DFT results

compound	symmetry	functional	superconducting temperature at other mu star (0.10) [K]	superconducting temperature at other mu star (0.16) [K]
TiTa3C4	Pm-3m	r2SCAN	7.4	3.5
lanthanum rhodium silicide (LaRhSi$_2$)	No. 63	r2SCAN	5.8	3.0